Calculated properties

We ran r2SCAN+rVV10 on La4YTe5 (space group I4/mmm) and found that its Y-site Vzz is -4.19 ×10²¹ V/m² and its η of the EFG at Y is 0.00. When tetragonal Cu₂ZnInSe₄ (space group No. 121) is calculated with DFT-r2SCAN, the Cu-site Vzz is 0.45 ×10²¹ V/m², the η of the EFG at Cu is 0.00, the Cu quadrupolar coupling magnitude is 2.38 MHz, the highest NQR transition frequency for Cu is 1.19 MHz, the Zn-site Vzz is -0.70 ×10²¹ V/m² and the η of the EFG at Zn is 0.00. We ran DFT-r2SCAN on orthorhombic LaNi₂GeN (space group No. 63) and found that its N-site Vzz is 3.93 ×10²¹ V/m², its η of the EFG at N is 0.27, its N quadrupolar coupling magnitude is 1.94 MHz and its highest NQR transition frequency for N is 1.59 MHz. When Cs3BaCa2I9 (space group P-3m1) is calculated with r2SCAN+rVV10, the Ba-site Vzz is -3.69 ×10²¹ V/m², the η of the EFG at Ba is 0.00, the Ba quadrupolar coupling magnitude is 21.1 MHz, the highest NQR transition frequency for Ba is 10.5 MHz, the Ca-site Vzz is 0.053 ×10²¹ V/m² and the η of the EFG at Ca is 0.00. When tetragonal BaCoRhAs₂ (space group No. 119) is calculated with DFT-r2SCAN, the Ba-site Vzz is -7.14 ×10²¹ V/m², the η of the EFG at Ba is 0.00, the Ba quadrupolar coupling magnitude is 40.7 MHz, the highest NQR transition frequency for Ba is 20.4 MHz, the Co-site Vzz is 0.67 ×10²¹ V/m² and the η of the EFG at Co is 0.16. We ran DFT-r2SCAN on orthorhombic Ba₃AgAl₄ (space group No. 59) and found that its Ag-site Vzz is -15.2 ×10²¹ V/m² and its η of the EFG at Ag is 0.53. We ran r2SCAN+rVV10 on hexagonal K3Bi (space group P63/mmc) and found that its Bi-site Vzz is 6.68 ×10²¹ V/m², its η of the EFG at Bi is 0.00, its Bi quadrupolar coupling magnitude is 68.2 MHz and its highest NQR transition frequency for Bi is 11.4 MHz. We ran DFT-r2SCAN on orthorhombic ordered LaZr₀.₅Ti₀.₅Ir (space group No. 72) and found that its La-site Vzz is 2.66 ×10²¹ V/m², its La quadrupolar coupling magnitude is 13.3 MHz, its highest NQR transition frequency for La is 2.82 MHz, its Zr-site Vzz is 6.66 ×10²¹ V/m² and its η of the EFG at Zr is 0.61.